Simulation summary

monoclinic SrZrO₃ [C2/m] was studied in HSE06, where its calculated band gap E_g equals 5.3 eV.
Holes in the valence band of monoclinic SnSbBS₄ [P2₁] was studied in HSE06+SOC, where its S (600 K, doping 1e+18 cm⁻³) equals 661 μV/K, its S (600 K, doping 1e+19 cm⁻³) equals 463 μV/K, its S (600 K, doping 1e+20 cm⁻³) equals 266 μV/K and its S (600 K, doping 1e+21 cm⁻³) equals 80 μV/K.
Within r²SCAN, cubic Sr₂YPdO₆ [Fm-3m] is found to have a density of electronic states at ε_F of 0.44 per eV per atom.
Fe substituting for Ni in W6PtNi [P4/mmm] (1 in 4) was studied in BEEF-vdW (remark: doubtful), where its M_tot per cell equals 2.136 Bohr magnetons.
cubic Cs₂RbSbF₆ [Fm-3m] was studied in HSE12s+SOC, where its volume per atom equals 23 Å^3/atom.
Within RPA+ on r²SCAN's orbitals, vacancy-mediated F diffusion on the N sublattice in wurtzite GaN (3+ charge state) (remark: The guest and the vacancy have formal charges of one sign, so they may repel, and be kept together only by the definition; this method missed its lab check) is found to have a migration energy within the (0 0 1) plane of 3.44 eV.
rhombohedral Ca₃Ni₂Zn₇ [R-3m] was studied in r²SCAN, where its calculated band gap E_g equals 0.0 eV.
Cs2LiSbCl6 [Fm-3m] was studied in HSE06, where its calculated smallest valence-to-conduction band separation at the same k-point equals 4.15 eV, its calculated band gap with SOC equals 3.53 eV and its calculated lowest direct bandgap including spin-orbit interaction equals 4.07 eV.